Simulation summary

BaCuP (space group P6<sub>3</sub>/mmc) by HSE06 → unit cell volume 141.3 Å³, number of formula units Z 2
AlGa<sub>2</sub>P<sub>3</sub> (space group P6<sub>3</sub>mc) by PET-OMat-S (machine-learned potential) → unit cell volume 250.7 Å³, number of formula units Z 2
Ba3Rh (space group P-31m) by r2SCAN+rVV10 → unit cell volume 384.8 Å³, number of atoms in the cell 8
HfTe<sub>6</sub>Ti<sub>2</sub> (space group P-31c) by rev-vdW-DF2 → unit cell volume 496.8 Å³, number of atoms in the cell 18, volume per atom 27.60 Å³
As<sub>2</sub>GeSTe<sub>3</sub> (space group Imm2) by PET-OMat-S (machine-learned potential) → unit cell volume (14 atoms) 386.8 Å³
CuPt<sub>12</sub>Zn<sub>3</sub> (space group P4/mmm) by r2SCAN → unit cell volume 235.0 Å³, number of formula units Z 1
SrPt2Si (space group Cmcm) by PBE → unit cell volume 333.9 Å³, number of formula units Z 4
NaNbO3 (space group R3c) by PET-OMat-S (machine-learned potential) → unit cell volume (hexagonal axes) 377.7 Å³, number of formula units Z 6
Ba<sub>3</sub>HfO<sub>9</sub>SnTi (space group P3m1) by r2SCAN → unit cell volume 206.6 Å³, number of formula units Z 1
Pd<sub>2</sub>Te (space group Pnma) by r2SCAN+rVV10 → unit cell volume (12 atoms) 224.8 Å³
AsRh<sub>2</sub> (space group P4/nmm) by r2SCAN → unit cell volume 89.04 Å³, number of formula units Z 2
Ge<sub>3</sub>Hf<sub>3</sub>N<sub>8</sub> (space group R-3m) by PBEsol → unit cell volume (hexagonal axes, 42 atoms) 489.6 Å³
Ag<sub>7</sub>Sn (space group Fm-3m) by r2SCAN+SOC → unit cell volume (32 atoms) 574.6 Å³
Ir<sub>2</sub>La<sub>4</sub>Sn (space group Cmcm) by r2SCAN → unit cell volume (28 atoms) 856.0 Å³
C<sub>2</sub>CrMo (space group P-3m1) by PBE → unit cell volume 38.11 Å³, number of atoms in the cell 4
delafossite PdCoO2 (space group R-3m) by AM05 → unit cell volume (hexagonal axes, 12 atoms) 120.6 Å³
Pt<sub>6</sub>Sc<sub>4</sub>TiV (space group C2/m) by PBEsol → unit cell volume (Z = 2) 394.8 Å³
Ag<sub>2</sub>H<sub>6</sub>LiRh (space group Fm-3m) by PBEsol → unit cell volume 334.6 Å³, number of formula units Z 4
InN<sub>2</sub>Sc (space group P4/mmm) by PET-OMat-S (machine-learned potential) → unit cell volume 49.30 Å³, number of formula units Z 1
Se<sub>6</sub>Zn (space group C2) by r2SCAN → unit cell volume (14 atoms) 357.0 Å³
BaRh (space group P6<sub>3</sub>/mmc) by rev-vdW-DF2 → unit cell volume (8 atoms) 272.2 Å³
MgTiTe (space group P3m1) by r2SCAN+rVV10 → unit cell volume 680.2 Å³, number of atoms in the cell 24
Ag<sub>3</sub>BiGaNi<sub>3</sub> (space group Pmm2) by PBE → unit cell volume (8 atoms) 136.6 Å³, volume per atom 17.08 Å³
As<sub>2</sub>AuK<sub>5</sub> (space group R-3m) by MACE-MPA-0 (machine-learned potential) → unit cell volume (hexagonal axes, 24 atoms) 773.9 Å³